Simulation summary

Formula; Space group; Case; Method; Remark; Result
cubic MgAg6Br8; No. 225; -; r2SCAN+rVV10; -; "electron density of states mass 0.23 m_e; effective density of conduction states at 300 K 2.8e+18 per cm³; distance to the next conduction band 0.69 eV; hole mass 0.74 m_e; hole density of states mass 2.4 m_e; effective density of valence states at 300 K 9.5e+19 per cm³"
orthorhombic NiYb3; No. 62; -; r²SCAN; -; nearest neighbours (Yb–Ni) 2.73 Å
Ca4Al6O13; I-43m; -; HSE; -; formation energy -3.14 eV per atom
tetragonal RuCoBaAs2; No. 119; -; r²SCAN; -; "plasma frequency 3.20 eV; rms Fermi velocity 4.21 ×10⁵ m/s; resistivity times mean free path 22.0 ×10⁻¹⁶ Ω m²; lowest plasma frequency 2.30 eV; highest plasma frequency 3.57 eV; resistivity times mean free path along best axis 17.8 ×10⁻¹⁶ Ω m²"
monoclinic ZnGe2Br6; No. 15; -; r2SCAN + SOC; -; r2SCAN gap with the coupling 2.47 eV
orthorhombic CdAg2GeS4; No. 31; -; Boltzmann equation in r2SCAN; -; "share of the lattice thermal conductivity that is tunnelling between modes at 300 K by the Boltzmann equation in r2SCAN 18.75 %; ratio of the best direction's lattice thermal conductivity to the worst's at 300 K by the Boltzmann equation in r2SCAN 1.37; lattice thermal conductivity in its worst direction at 300 K by the Boltzmann equation in r2SCAN 0.59 W/(m K); mean width of the phonons, as a share of their frequency, at 300 K by the Boltzmann equation in r2SCAN 4.60 %; mean lattice thermal conductivity in r2SCAN at 300 K 0.691 W/(m K)"
Rb2SrThS4; P2/m; Nb on Th's site; r2SCAN+rVV10 with HSE06 band edges; further charges may be stable; "unpaired electrons (charge +1) 0.00; unpaired electrons (charge 0) 1; unpaired electrons (charge -1) 2"
trigonal Ba3P2S8; No. 164; electrons; r2SCAN + SOC; -; "Seebeck coefficient at 600 K (doping 1e+18 per cm³) -515 μV/K; Seebeck coefficient at 600 K (doping 1e+19 per cm³) -320 μV/K; Seebeck coefficient at 600 K (doping 1e+20 per cm³) -149 μV/K; Seebeck coefficient at 600 K (doping 1e+21 per cm³) -41 μV/K"
monoclinic IrAsTe4; No. 10; -; r2SCAN+rVV10; -; states at the Fermi level 0.44 per eV per atom
Rb3TaTe4; I-43m; +3.6% biaxial strain in the (001) plane; MS1; -; "hole mass (harmonic mean over directions) 1.015 m_e; energy relative to the unstrained cell 8.422 meV/atom; mean in-plane stress, positive in tension 0.793 GPa"
monoclinic SnCdCu2Se2S2; No. 5; Co_Sn defect, growth conditions most conducive to defect formation; r2SCAN with HSE06 band edges; -; "formation energy with Fermi level at valence band top (charge -1) 1.50 eV; formation energy with Fermi level at valence band top (charge -2) 2.47 eV"
Cs2KCuCl6; Fm-3m; -; r2SCAN+rVV10; -; "electrons per atom (filled shells, Cl 3p) 5.6; band centre from the valence band top (filled shells, Cl 3p) -1.17 eV"
orthorhombic ZnMg2SSe2; No. 44; -; r²SCAN; -; volume 23.9 Å³ per atom
monoclinic GaTcLi2H6; No. 8; -; r²SCAN; -; "electron mass (at 6° from [101]) 0.81 m_e; electron mass (at 2° from [10−1]) 3.8 m_e; electron mass (along b) 4.8 m_e"
KCrVCl6; P-31c; -; r2SCAN+U+rVV10; -; "shear modulus 11.6 GPa; Young's modulus 30.0 GPa; Poisson ratio 0.29; density 2.53 g/cm³; hydrostatic bulk modulus 21.2 GPa; universal anisotropy index 1.5"
Tl2Nb3Br9; C2/m; -; HSE; -; "electronic permittivity 5.37; refractive index 2.32; birefringence 0.010; reflectance below the gap 0.158; electronic polarisability 56.8 Å³ per formula unit"